Calculated properties

[DFT (r2SCAN)] KV2S3 [Cmcm]: calculated band gap = 0.00 eV
[DFT (r2SCAN)] Mg2HgF6 [P-31m]: V/N = 12.7 Å³/atom
[r²SCAN shifted to the HSE06 gap] Gd2Hf2O5S2 [I4/mmm]: ordinary index n_o at 589 nm (E ⊥ c) = 2.25, index of refraction along c at a wavelength of 589 nm = 2.24
[r²SCAN+rVV10] VOF3 [P1]: hole effective mass at 15° from [110] = 5.7 mₑ, hole effective mass at 21° from [01−1] = 18 mₑ, hole effective mass at 18° from [1−1−1] = 44 mₑ
[r²SCAN+rVV10 with HSE06 band edges] PtS2 [R-3m], N_S: photoluminescence linewidth at 300 K for recombination of a valence-band hole with the defect in charge state -1 = 0.30 eV
[DFT (r2SCAN)] La3Pd4P4 [Immm]: R at λ = 450 nm = 39 %, R at λ = 550 nm = 43 %, R at λ = 633 nm = 44 %, R at λ = 650 nm = 44 %
[hybrid DFT (HSE06)] rhombohedral LaAlO3 [R-3c], Sr_La: net spin moment at charge +1 = 2 μB, net spin moment at charge 0 = 1 μB, net spin moment at charge -1 = 0 μB
[DFT (r2SCAN)] hexagonal NdPO4: EFG V_zz (P) = -0.70 ×10²¹ V/m², η_Q(P) = 0.27, EFG V_zz (O) = 7.53 ×10²¹ V/m², η_Q(O) = 0.25, absolute value of eQV_zz/h at the oxygen nucleus = 4.66 MHz, maximum oxygen nuclear quadrupole resonance (NQR) frequency = 1.38 MHz
[r²SCAN+rVV10 with HSE06 band edges] GaAs(100) on a Cu2ZnGeSe4(001) substrate: valence-band edge of GaAs above that of Cu2ZnGeSe4 = 0.83 eV, conduction-band edge of GaAs above that of Cu2ZnGeSe4 = 1.34 eV
[DFT (r2SCAN)] SrCa2Pd2 [C2/c]: Sr 4d partial density of states at the Fermi level per eV per Sr atom = 0.56, Ca 3d partial density of states at the Fermi level per eV per Ca atom = 0.39, Pd 4d partial density of states at the Fermi level per eV per Pd atom = 0.096
[DFT (r2SCAN)] ScIrPtZn [F-43m]: ε′(633 nm) = -6.7, ε_2 at 633 nm = 15
[rMS-RPBEl] Sr3PtAl2InPb2 [Amm2] (remark: doubtful: it includes the strain energy of another functional's geometry): formation energy = -0.50 eV per atom
[r²SCAN+rVV10] C18H10F4N2O5Zn [P-1]: formation energy = -0.49 eV per atom
[r²SCAN+rVV10] hexagonal Si3N4(10-10) with a Sn2S3(001) overlayer: W_sep = 0.782 J/m^2, minimum distance across the interface d_min = 2.16 angstrom, dipole potential step across the interface = -0.221 eV
[DFT (r2SCAN)] (210)-oriented B1 AlN surface, AlN termination above AlN, from the bulk band edges: E_vac − E_CBM = -0.31 eV [lab value: AlN (wurtzite, P63mc): surface electron affinity = 1.9 eV (298 K)]
[dielectric-dependent PBE0] a-Al0.7Ca0.3O1.35/4H-SiC (remark: a learned potential made the glass): calculated insulator bandgap E_g = 6.869 eV
[r²SCAN+U] V9O17 [P-1]: shear modulus = 105 GPa, Young's modulus (Y) = 271 GPa
[r²SCAN+rVV10 with HSE06 band edges] Pnma GdScO3(100) on P21/c La2Si2O7(011) (remark: 4f levels left out): valence-band edge of GdScO3 above that of La2Si2O7 = 1.33 eV, conduction-band edge of GdScO3 above that of La2Si2O7 = 0.664 eV
[revM11] SrZrO3 [Cmcm], at 5 GPa: calculated min. direct gap = 10.96 eV
[DFT (r2SCAN)] MgZr2Cu [P4mm]: spectral width of the indefinite-permittivity range = 0.00 eV, average interband dielectric loss factor ε″ over the 800–2500 nm band = 41
[r²SCAN + spin-orbit coupling] gurimite (Ba3V2O8), negative charge carriers (e⁻): 300 K Seebeck coefficient when doped to 1e+18 carriers per cubic centimeter = -694 uV/K, 300 K Seebeck coefficient when doped to 1e+19 carriers per cubic centimeter = -496 uV/K, 300 K Seebeck coefficient when doped to 1e+20 carriers per cubic centimeter = -300 uV/K, 300 K Seebeck coefficient when doped to 1e+21 carriers per cubic centimeter = -119 uV/K
[r²SCAN+rVV10] NaMgAs(001) with a TaB(001) overlayer (remark: this method failed a lab check: work of separation): W_sep = 1.32 J/m^2
[r²SCAN+rVV10] 2D heterostructure PtTe2/WSe2: interlayer binding energy per unit area = 15.68 meV/Å², vertical distance between the layers = 3.65 angstrom, interlayer dipole step = -0.009 eV
[r²SCAN+rVV10] Na3YBr6 [P21/c]: CBM effective mass = 6.00 mₑ
[DFT (r2SCAN)] Ca4ZnTa3N8 [R-3m]: imaginary part of the interband dielectric function at 0.5 eV = 3.4, imaginary part of the interband dielectric function at 0.75 eV = 0.74, imaginary part of the interband dielectric function at 1 eV = 0.32, imaginary part of the interband dielectric function at 1.25 eV = 0.94, imaginary part of the interband dielectric function at 1.5 eV = 1.3, imaginary part of the interband dielectric function at 2 eV = 1.7
[vdW-DF3-opt1] C40 WSi2, Br_Si, 1 in 18 (remark: doubtful: it includes the strain energy of another functional's geometry): substitution energy E_sub = 4.75 eV
[DFT (r2SCAN)] KZnAlF6 [Pnma]: electron occupation of the 2p subshell per fluorine atom = 5.7, DOS-weighted average of E − E_VBM over occupied F 2p states = -2.81 eV
[hybrid DFT (HSE06)] (110)-oriented Rb3As2 surface [C2/c], 6.3 Å film (remark: doubtful: it includes the strain energy of another functional's geometry): surface energy γ = 0.09 J/m^2
[DFT (PBEsol)] β-MgAgSb [P4/nmm], +0.75% biaxial strain in the (100) plane: lowest ω_opt(Γ) (< 0 if imaginary) = 40.64 1/cm
[DFT (r2SCAN)] Zr5VC3 [C2/m]: bulk modulus K = 160 GPa
[DFT (r2SCAN)] Mn5ON4 [Immm], neutral V_N, site 4j at 0.5 0 0.3, N-rich: E_f (unrelaxed) = 1.02 eV, change in total magnetization = 0.2 μB
[HSE06 + spin-orbit coupling] BeZnGe2As4 [I-4]: intrinsic a-axis conductivity normalised by the relaxation time τ at 600 K = 4e-05 ×10¹⁸ per Ω m s, intrinsic a-axis conductivity normalised by the relaxation time τ at 900 K = 0.0042 ×10¹⁸ per Ω m s, c-axis electrical conductivity per relaxation time σ/τ of the undoped material at 600 K = 3.1e-05 ×10¹⁸ per Ω m s, c-axis electrical conductivity per relaxation time σ/τ of the undoped material at 900 K = 0.0034 ×10¹⁸ per Ω m s